Calculated properties

TeSe2 (No. 5) was studied in HSE06+D3(BJ), where its volume of the conventional unit cell (6 atoms) equals 160.2 Å³.

ScMoO4F (No. 12) was studied in r2SCAN+D3(BJ) (remark: doubtful: it relaxed to a cell whose proportions differ from the given one's by over 8%), where its volume of the conventional unit cell (Z = 4) equals 449.8 Å³ and its volume per atom equals 16.06 Å³.

Within r2SCAN, LaNi3Zn2 (No. 191) is found to have a volume of the conventional unit cell (6 atoms) of 91.38 Å³.

GaInO3 (No. 155) was studied in r2SCAN, where its volume of the conventional unit cell (hexagonal axes, 30 atoms) equals 334.4 Å³ and its volume per atom equals 11.15 Å³.

B3As2Sb (I-4m2) was studied in WC, where its volume of the conventional unit cell equals 179.4 Å³ and its number of formula units Z equals 2.

Within LDA, SnHg2ZnTe4 (No. 160) is found to have a volume of the conventional unit cell (hexagonal axes) of 823.1 Å³ and a number of atoms in the cell of 24.

Within r2SCAN, GaPO4 (No. 20) is found to have a volume of the conventional unit cell of 335.0 Å³ and a number of formula units Z of 4.

Within MS2, GaAlAsSb (I212121) is found to have a volume of the conventional unit cell of 410.1 Å³, a number of formula units Z of 4 and a volume per atom of 25.63 Å³.

MnBr2 (No. 12) was studied in r2SCAN+rVV10, where its volume of the conventional unit cell (Z = 6) equals 467.5 Å³.

Within vdW-DF-cx, Rb2Au2Zr2PN3 (Fmm2) is found to have a volume of the conventional unit cell (Z = 4) of 1002 Å³.

InAl3N4 (No. 156) was studied in PET-MAD-S 1.6 (machine-learned potential), where its volume of the conventional unit cell equals 93.18 Å³, its number of atoms in the cell equals 8 and its volume per atom equals 11.65 Å³.

Within PBE, ZrWS2 (Pmm2) is found to have a volume of the conventional unit cell (Z = 1) of 64.00 Å³.

Ba3RhO6 (C2/m) was studied in r2SCAN, where its volume of the conventional unit cell equals 333.6 Å³ and its number of atoms in the cell equals 20.

CuInS2 (No. 1) was studied in PBE0, where its volume of the conventional unit cell (Z = 3) equals 258.6 Å³.

Within PET-OMat-S (machine-learned potential), Cu2CdSiTe4 (No. 121) is found to have a volume of the conventional unit cell of 458.8 Å³ and a number of atoms in the cell of 16.

In2GaAl2P5 (No. 160) was studied in PET-MAD-S 1.6 (machine-learned potential), where its volume of the conventional unit cell (hexagonal axes, 30 atoms) equals 674.5 Å³.

Within PBE, α-Ti3AlC2 is found to have a volume of the conventional unit cell of 153.1 Å³ and a number of formula units Z of 2.

Within r2SCANh, tetragonal BiOBr (P4/nmm) is found to have a volume of the conventional unit cell of 130.7 Å³ and a number of formula units Z of 2.

Within r2SCAN0, Dy3Ga5O12 garnet is found to have a volume of the conventional unit cell (Z = 8) of 1814 Å³.

Within rev-vdW-DF2, SnPbBr4 (P2/m) is found to have a volume of the conventional unit cell (6 atoms) of 207.9 Å³.

Within PBEsol, ZrTi5O3 (No. 157) is found to have a volume of the conventional unit cell (Z = 1) of 113.2 Å³ and a volume per atom of 12.58 Å³.

Within r2SCAN, Pb2SSe (P-4m2) is found to have a volume of the conventional unit cell (8 atoms) of 303.5 Å³ and a volume per atom of 37.94 Å³.

Within rev-vdW-DF2, Y2PdSi (Amm2) is found to have a volume of the conventional unit cell of 178.2 Å³ and a number of atoms in the cell of 8.

InScO3 (C2/m) was studied in MACE-MPA-0 (machine-learned potential), where its volume of the conventional unit cell (20 atoms) equals 260.7 Å³ and its volume per atom equals 13.04 Å³.

Sb2Se2Te (No. 8) was studied in rVV10, where its volume of the conventional unit cell (Z = 2) equals 300.8 Å³.

Within PET-MAD-S 1.6 (machine-learned potential), Pb2ZrTiO6 (No. 107) is found to have a volume of the conventional unit cell of 271.3 Å³, a number of atoms in the cell of 20 and a volume per atom of 13.56 Å³.

NaBGeO4 (No. 82) was studied in SevenNet-0 (machine-learned potential), where its volume of the conventional unit cell (14 atoms) equals 165.4 Å³.

Within LDA, Sr2CaPt3Si6 (No. 12) is found to have a volume of the conventional unit cell (24 atoms) of 463.0 Å³.

Within LDA, YPt5 (No. 191) is found to have a volume of the conventional unit cell (6 atoms) of 104.8 Å³.

Within BEEF-vdW, Y6Zn4InGa (No. 12) is found to have a volume of the conventional unit cell of 569.3 Å³ and a number of formula units Z of 2.

InSc2N3 (No. 156) was studied in PET-MAD-S 1.6 (machine-learned potential), where its volume of the conventional unit cell equals 89.21 Å³ and its number of atoms in the cell equals 6.

Within r2SCAN+rVV10, Li5BO4 (No. 141) is found to have a volume of the conventional unit cell of 314.0 Å³ and a number of formula units Z of 4.